DFT results

At the DFT (r2SCAN) level, the (101) surface of Mn3Co (I4/mmm) (ending in half a plane of Mn over Mn, Mn and Co) shows a m_loc of the uppermost Mn sites of 3.88 Bohr magnetons.